When melt-quenched amorphous In2O3-SnO2-WO3 (molar ratio 29:51.6:19.4) is calculated with r2SCAN+rVV10 (remark: a learned potential made the glass), the vibrational entropy at 300 K is 2.53 k_B per atom and the zero-point energy is 67.0 meV per atom.

We ran r2SCAN+rVV10 on melt-quenched amorphous ZnO-GeO2-WO3 (molar ratio 60:20:20) (remark: a learned potential made the glass) and found that its vibrational entropy at 300 K is 2.67 k_B per atom and its zero-point energy is 67.9 meV per atom.